Computed values

[r2SCAN meta-GGA] YCoAl4 (space group Cmcm): bulk modulus B = 100 GPa
[PET-OMat-S (machine-learned potential)] GaAl6P4As3 (space group R3m): lowest optical-branch frequency at the BZ center (negative for an imaginary mode) = 44.38 cm⁻¹
[r²SCAN+rVV10] HgS (space group I-43m): CBM effective mass = 0.08 m_0 [experiment: HgS (sphalerite, F-43m): electron mass 0.045 m_e]
[rVV10] HfMoS3Te (space group P3m1): lowest optical-branch frequency at the BZ center (negative for an imaginary mode) = 20.48 cm⁻¹
[r²SCAN+rVV10] Rb2Li2GeS4 (space group C2/c): VB1–VB2 splitting = 0.01 eV
[DFT-LDA] La6CoZn2 (space group P-62m): density of electronic states g(E) within roughly 0.4 eV on either side of the Fermi level = 1.185 states/eV per atom
[HSE06 hybrid DFT] BaB2Se4 (space group Cc), Be on B's site, site 4a at 0.08 0.48 0.91 (remark: further charges may be stable): acceptor level (0/-1) above Ev = 0.39 eV, acceptor level (0/-1) below Ec = 2.53 eV
[r²SCAN+D3(BJ)] WVS4 (space group Cmm2): density of electronic states g(E) within roughly 0.2 eV on either side of the Fermi level = 0.427 states/eV per atom